Simulation summary

When CaLaInO4 (I4mm) is calculated with MACE-MPA-0 (machine-learned potential), the volume of the unit cell is 213.1 Å³, the number of atoms in the cell is 14 and the volume per atom is 15.22 Å³.

When K2Ba2(O2)3 (I213) is calculated with DFT (r2SCAN), the volume of the unit cell (40 atoms) is 675.2 Å³.

When YIn2GaN4 (P-42m) is calculated with optB86b-vdW, the volume of the unit cell is 121.4 Å³ and the number of formula units Z is 1.

We ran DFT (r2SCAN) on Al4 Co1 Fe2 (I4/mmm) and found that its volume of the unit cell is 188.7 Å³ and its number of atoms in the cell is 14.

We ran PET-OMAD-S (machine-learned potential) on Ga3 In1 N6 Sc2 (Pm) and found that its volume of the unit cell (Z = 1) is 126.7 Å³.

We ran DFT (r2SCAN) on Ti2SiMoC4 (P3m1) and found that its volume of the unit cell is 98.42 Å³ and its number of atoms in the cell is 8.

We ran DFT (r2SCAN) on Cu2TiSe3 (C2/m) and found that its volume of the unit cell (Z = 4) is 469.0 Å³ and its volume per atom is 19.54 Å³.

We ran DFT (PBEsol) on C1 Ge3 Pb1 Si2 Sn1 (Pm) and found that its volume of the unit cell is 176.2 Å³, its number of atoms in the cell is 8 and its volume per atom is 22.03 Å³.

We ran DFT (PBEsol) on LaAu2CdGa2 (P-3m1) and found that its volume of the unit cell is 123.1 Å³, its number of formula units Z is 1 and its volume per atom is 20.51 Å³.

We ran hybrid DFT (HSE06) on Na2 O12 Sr1 V4 (P4/nbm) and found that its volume of the unit cell (38 atoms) is 566.2 Å³.

We ran vdW-DF2 on In1 Li1 Y6 (P-6m2) and found that its volume of the unit cell is 244.7 Å³ and its number of atoms in the cell is 8.

When Al3 In1 O8 Zn2 (R-3m) is calculated with DFT (PBEsol), the volume of the unit cell (hexagonal axes, 42 atoms) is 430.6 Å³ and the volume per atom is 10.25 Å³.

When V3Zn (Pm-3m) is calculated with PET-OMat-S (machine-learned potential), the volume of the unit cell (Z = 1) is 54.36 Å³.

We ran DFT (r2SCAN) on Cu1 S5 Sr2 Ti1 (Cmc21) and found that its volume of the unit cell is 772.6 Å³ and its number of atoms in the cell is 36.

When Co1 Ga2 Se3 (P-1) is calculated with r2SCAN+rVV10, the volume of the unit cell (Z = 4) is 551.3 Å³ and the volume per atom is 22.97 Å³.

We ran DFT (r2SCAN) on Li4 O6 Ru1 Tc1 (C2) and found that its volume of the unit cell is 211.9 Å³, its number of atoms in the cell is 24 and its volume per atom is 8.830 Å³.